Simulation summary

Q: What does PET-MAD-S 1.6 (machine-learned potential) give for Ag$_5$Cu (Pmmm, No. 47)?
A: The unit cell volume is 98.94 Å³ and the number of formula units Z is 1.

Q: What does PBEsol give for Mo2CSi (Pmn21)?
A: The unit cell volume is 101.0 Å³ and the number of formula units Z is 2.

Task: estimate the PET-OMat-S (machine-learned potential) result for LaBiFe$_2$O$_6$ (P4/mmm, No. 123).
Answer: unit cell volume (Z = 1) 122.9 Å³

Task: estimate the r2SCAN+rVV10 result for Tl$_2$PtRh$_2$Se$_6$ (C2/m, No. 12).
Answer: unit cell volume (Z = 2) 528.4 Å³

Q: What does r²SCAN give for Ni$_2$Pd$_4$Pt$_3$ (C2/m, No. 12)?
A: The unit cell volume is 257.6 Å³ and the number of formula units Z is 2.

Task: estimate the PBE result for AlGaN$_2$ (R$\bar{3}$m, No. 166).
Answer: unit cell volume (hexagonal axes, 12 atoms) 109.2 Å³

Task: estimate the PET-OMat-S (machine-learned potential) result for L12 TaIr$_3$.
Answer: unit cell volume (4 atoms) 60.43 Å³ and volume per atom 15.11 Å³

Task: estimate the r2SCAN+rVV10 result for MgPt$_3$TlSb (P6$_3$/mmc, No. 194).
Answer: unit cell volume (12 atoms) 243.1 Å³

Q: What does PET-OMat-S+D3(BJ) (machine-learned potential) give for In3AlP4 (P3m1)?
A: The unit cell volume is 193.1 Å³ and the number of formula units Z is 1.

Task: estimate the PBE+U result for CsVTeO$_6$ (Imma, No. 74).
Answer: unit cell volume (Z = 4) 527.8 Å³

Task: estimate the r²SCAN result for La2AlMoO6 (P21/c).
Answer: unit cell volume 243.0 Å³, number of formula units Z 2 and volume per atom 12.15 Å³

Q: What does PBEsol give for Ir4Pt2CoNiSi8 (Cm)?
A: The unit cell volume (32 atoms) is 441.0 Å³.

Q: What does PBEsol give for Ca3NP (P63/mmc)?
A: The unit cell volume (Z = 2) is 206.0 Å³ and the volume per atom is 20.60 Å³.

Task: estimate the r²SCAN result for LuAlF6 (R-3).
Answer: unit cell volume (hexagonal axes) 339.4 Å³ and number of formula units Z 3

Task: estimate the PBEsol result for Y$_2$MoO$_6$ (Ccce, No. 68).
Answer: unit cell volume (36 atoms) 451.2 Å³ and volume per atom 12.53 Å³

Q: What does PBE give for MnFe$_4$CoSi$_4$ (Cm, No. 8)?
A: The unit cell volume is 214.2 Å³, the number of atoms in the cell is 20 and the volume per atom is 10.71 Å³.

Q: What does BLYP give for diaspore (AlO(OH)) (Pnma)?
A: The unit cell volume (16 atoms) is 124.8 Å³ and the volume per atom is 7.800 Å³.

Q: What does MACE-MPA-0 (machine-learned potential) give for HfZrTi$_2$O$_8$ (P1, No. 1)?
A: The unit cell volume is 134.6 Å³, the number of formula units Z is 1 and the volume per atom is 11.22 Å³.

Task: estimate the MACE-MPA-0 (machine-learned potential) result for SrCo$_2$As$_2$ (I4/mmm, No. 139).
Answer: unit cell volume 183.9 Å³, number of formula units Z 2 and volume per atom 18.39 Å³

Q: What does r²SCAN give for MnRuP (P$\bar{6}$2m, No. 189) (remark: not the ground state)?
A: The unit cell volume (Z = 3) is 120.2 Å³ and the volume per atom is 13.35 Å³.

Q: What does PBEsol give for Pd$_4$Cu$_3$Pb (I4/mmm, No. 139)?
A: The unit cell volume is 230.5 Å³, the number of atoms in the cell is 16 and the volume per atom is 14.40 Å³.

Task: estimate the r²SCAN result for Al2(HPO4)(H2PO4)(PO4) (P1).
Answer: unit cell volume (Z = 1) 261.4 Å³

Task: estimate the r²SCAN result for BaLu2Se4 (Pnma).
Answer: unit cell volume 780.4 Å³ and number of formula units Z 4

Task: estimate the r²SCAN result for TiNiAl (P63/mmc).
Answer: unit cell volume (6 atoms) 82.21 Å³

Q: What does r²SCAN give for LiTi$_3$Pd$_2$O (Fd$\bar{3}$m, No. 227)?
A: The unit cell volume (Z = 16) is 1494 Å³ and the volume per atom is 13.34 Å³.

Task: estimate the r²SCAN result for CaPd$_2$As$_2$ (I4/mmm, No. 139).
Answer: unit cell volume (Z = 2) 189.6 Å³

Q: What does HSE06 give for Zn$_2$CoTa$_2$O$_8$ (C2/c, No. 15)?
A: The unit cell volume is 587.1 Å³, the number of formula units Z is 4 and the volume per atom is 11.29 Å³.

Task: estimate the r2SCAN+rVV10 result for Ag$_2$GeSbSe$_4$ (Pmn2$_1$, No. 31).
Answer: unit cell volume 355.0 Å³ and number of formula units Z 2

Task: estimate the HSE06 result for Sc$_2$GeSe (R$\bar{3}$m, No. 166).
Answer: unit cell volume (hexagonal axes, 12 atoms) 250.3 Å³

Q: What does PBE give for trigonal Cd4SSeTe2 (P3m1)?
A: The unit cell volume (8 atoms) is 257.7 Å³.

Task: estimate the PBE+U result for Li2MnF4 (P4322).
Answer: unit cell volume 319.2 Å³ and number of formula units Z 4

Q: What does r²SCAN give for HfMo$_2$Ga$_2$ (P4/mbm, No. 127)?
A: The unit cell volume is 161.7 Å³ and the number of formula units Z is 2.